Calculated properties

formula; space group; method; remark; formation energy [eV/atom]
InPt2Ti2; No. 127; HSE06; doubtful: it includes the strain energy of another functional's geometry; -0.9
TiHfPbBaO6; No. 160; r2SCAN; -; -3.1
Fe3CaSi4O12; No. 5; r²SCAN+U; -; -2.7
MnNa4TeO6; No. 5; r²SCAN+U; -; -1.8
Pb4ZnS3Se2; I4mm; PET-OMat-S (machine-learned potential); -; -0.5
In9Cu4Mg11; No. 65; r2SCAN; -; -0.1
Sr3BaSb2O; No. 107; r²SCAN+rVV10; -; -1.9